We ran PET-OMAD-S (machine-learned potential) on tetragonal In3GaP2As2 (No. 115) and found that its unit cell volume is 406.1 Å³ and its number of atoms in the cell is 16. When orthorhombic VMo4 (No. 69) is calculated with DFT-PBE, the unit cell volume is 306.6 Å³ and the number of atoms in the cell is 20. When MgPb3S2Se2 (R3m) is calculated with DFT-PBEsol, the unit cell volume (hexagonal axes) is 599.8 Å³ and the number of formula units Z is 3. We ran MACE-MPA-0 (machine-learned potential) on pyrite-type SiO2 (No. 205) and found that its unit cell volume (12 atoms) is 89.97 Å³ and its volume per atom is 7.497 Å³. When ZnN4H8Cl2 (C2/m) is calculated with DFT-r2SCAN, the unit cell volume is 281.5 Å³ and the number of atoms in the cell is 30. When cubic Sr2YFeO6 (No. 225) is calculated with LAK, the unit cell volume is 533.5 Å³ and the number of formula units Z is 4. We ran DFT-r2SCAN on Ba2LuNbO6 (Fm-3m) and found that its unit cell volume is 592.4 Å³ and its number of atoms in the cell is 40. We ran MACE-MPA-0+D3(BJ) (machine-learned potential) on HgTe (F-43m) and found that its unit cell volume is 283.3 Å³ and its number of atoms in the cell is 8. We ran vdW-DF2 on Mg3Hf2ZrPd6 (Immm) and found that its unit cell volume is 444.9 Å³ and its number of formula units Z is 2. When BaPd4Ga4 (I4/m) is calculated with DFT-r2SCAN, the unit cell volume (Z = 2) is 352.1 Å³. We ran r²SCAN+U+rVV10 on monoclinic K2CrSnBr6 (No. 14) and found that its unit cell volume (20 atoms) is 617.4 Å³ and its volume per atom is 30.87 Å³. We ran DFT-HSE06 on monoclinic KAgZn3O4 (No. 8) and found that its unit cell volume is 247.1 Å³ and its number of atoms in the cell is 18. When Co3Ag2Cu2 (I4mm) is calculated with SevenNet-l3i5 (machine-learned potential), the unit cell volume is 190.4 Å³ and the number of atoms in the cell is 14. When bct In is calculated with PET-OMat-S (machine-learned potential), the unit cell volume (2 atoms) is 55.02 Å³. When cubic NbCr3C4 (No. 221) is calculated with SevenNet-0 (machine-learned potential), the unit cell volume is 75.44 Å³, the number of atoms in the cell is 8 and the volume per atom is 9.431 Å³. When monoclinic Hg2Zn2Se3Te (No. 5) is calculated with DFT-HSE06, the unit cell volume is 438.8 Å³ and the number of formula units Z is 2. When monoclinic Na3CoP2O8 (No. 15) is calculated with PBE+U, the unit cell volume (Z = 4) is 651.3 Å³. When HfTi2B4 (P-4m2) is calculated with DFT-r2SCAN, the unit cell volume is 72.10 Å³, the number of atoms in the cell is 7 and the volume per atom is 10.30 Å³. We ran PET-OMAD-S (machine-learned potential) on rock-salt WN and found that its unit cell volume (Z = 4) is 80.32 Å³ and its volume per atom is 10.04 Å³. We ran MACE-MPA-0 (machine-learned potential) on Sn2ZnO3 (C2/m) and found that its unit cell volume is 405.6 Å³, its number of formula units Z is 4 and its volume per atom is 16.90 Å³. We ran rev-vdW-DF2 on trigonal TiSn3S7Se (No. 156) and found that its unit cell volume (12 atoms) is 271.1 Å³. When cubic NaO3Br (No. 198) is calculated with DFT-PBEsol, the unit cell volume (Z = 4) is 300.2 Å³ and the volume per atom is 15.01 Å³. We ran r²SCAN+rVV10 on tetragonal Cs2NbSBr5 (No. 107) and found that its unit cell volume (18 atoms) is 598.1 Å³. We ran PBEsol+U on Mg3Nd (Fm-3m) and found that its unit cell volume (16 atoms) is 424.5 Å³. When monoclinic PbSi3C3Sn (No. 6) is calculated with AM05, the unit cell volume (Z = 1) is 125.6 Å³. When kesterite-type Cu2ZnGeS4 is calculated with r²SCANh, the unit cell volume is 296.6 Å³, the number of formula units Z is 2 and the volume per atom is 18.54 Å³. We ran DFT-r2SCAN on tetragonal AmIn (No. 123) and found that its unit cell volume (2 atoms) is 58.56 Å³. We ran PET-OMat-S (machine-learned potential) on trigonal GaAl2P3 (No. 156) and found that its unit cell volume (Z = 1) is 125.3 Å³. We ran rev-vdW-DF2 on hexagonal WMo3Te8 (No. 187) and found that its unit cell volume (12 atoms) is 304.6 Å³. We ran DFT-HSE06 on orthorhombic CaPbAg4Ge2S8 (No. 16) and found that its unit cell volume is 359.7 Å³ and its number of atoms in the cell is 16. We ran DFT-r2SCAN on trigonal Cs4Li2Sc4S9 (No. 156) and found that its unit cell volume (19 atoms) is 469.3 Å³. When orthorhombic Rb2CoAs2 (No. 63) is calculated with DFT-PBE, the unit cell volume (Z = 4) is 605.8 Å³ and the volume per atom is 30.29 Å³.